compound  space group  functional  remark  result
Fe7Zn  Fm-3m  DFT (r2SCAN)  -  E_hull 65 meV atom⁻¹; atomization energy per atom 4.21 eV per atom; N(EF) 0.54 per eV per atom; unrenormalized Sommerfeld coefficient γ0 10.24 mJ/(mol K²); density 7.79 g/cm^3
Fe55Si45 glass  -  DFT (r2SCAN)  a learned potential made the glass; some cells are partly ordered  S_vib at room temperature 3.02 k_B per atom; zero-point vibrational energy 46.3 meV atom⁻¹
tetragonal ordered CaMgGe0.5Si0.5  #99  DFT (r2SCAN)  -  lattice vibrational entropy at 50 K 6.0 J/(mol K); lattice vibrational entropy at 100 K 26.1 J/(mol K); lattice vibrational entropy at 200 K 63.9 J/(mol K); lattice vibrational entropy at 298 K 90.6 J/(mol K); lattice vibrational entropy at 600 K 140.7 J/(mol K); lattice vibrational entropy at 1000 K 178.5 J/(mol K)
tetragonal RhPtCuAl6  #99  PBEsol+DMFT  -  electronic specific-heat coefficient γ 8.730 mJ/(mol K²)
rhombohedral ordered TiSb0.5P0.5  #160  DFT (r2SCAN)  -  E_hull 70 meV atom⁻¹; atomization energy per atom 4.77 eV per atom; N(EF) 0.19 per eV per atom; unrenormalized Sommerfeld coefficient γ0 0.88 mJ/(mol K²); density 5.71 g/cm^3; formation energy per atom including spin-orbit coupling -0.946 eV per atom
orthorhombic TmPtGe  #62  DFT (r2SCAN)  4f levels left out  E_hull 0.0 meV atom⁻¹; N(EF) 0.36 per eV per atom; unrenormalized Sommerfeld coefficient γ0 2.58 mJ/(mol K²); density 12.93 g/cm^3; formation energy per atom including spin-orbit coupling -1.224 eV per atom
triclinic ordered GeSe0.25S0.75  #2  r2SCAN+rVV10  -  lattice vibrational entropy at 50 K 9.0 J/(mol K); lattice vibrational entropy at 100 K 25.0 J/(mol K); lattice vibrational entropy at 200 K 51.2 J/(mol K); lattice vibrational entropy at 298 K 69.2 J/(mol K); lattice vibrational entropy at 600 K 102.8 J/(mol K); lattice vibrational entropy at 1000 K 128.0 J/(mol K)
cubic Ta2WTi  #225  PBEsol+DMFT  -  electronic specific-heat coefficient γ 16.720 mJ/(mol K²)
rhombohedral Cs2Ti(IO3)6  #148  DFT (r2SCAN)  -  heat capacity Cv at 50 K 159 J/(mol K); heat capacity Cv at 100 K 297 J/(mol K); heat capacity Cv at 200 K 448 J/(mol K); heat capacity Cv at 298 K 529 J/(mol K); heat capacity Cv at 600 K 624 J/(mol K); heat capacity Cv at 1000 K 653 J/(mol K)
Co3PdPt4  Cmmm  DFT (r2SCAN)  -  E_hull 19 meV atom⁻¹; atomization energy per atom 5.24 eV per atom; N(EF) 0.63 per eV per atom; unrenormalized Sommerfeld coefficient γ0 11.92 mJ/(mol K²); density 15.84 g/cm^3; formation energy per atom including spin-orbit coupling -0.105 eV per atom
orthorhombic La4PdSi3  #25  DFT (r2SCAN)  -  E_hull 53 meV atom⁻¹; atomization energy per atom 5.01 eV per atom; N(EF) 0.62 per eV per atom; unrenormalized Sommerfeld coefficient γ0 11.76 mJ/(mol K²); density 5.92 g/cm^3
tetragonal YIr2In7  #139  DFT (r2SCAN)  -  E_hull 12 meV atom⁻¹; atomization energy per atom 3.93 eV per atom; N(EF) 0.47 per eV per atom; unrenormalized Sommerfeld coefficient γ0 11.1 mJ/(mol K²); density 9.38 g/cm^3; formation energy per atom including spin-orbit coupling -0.408 eV per atom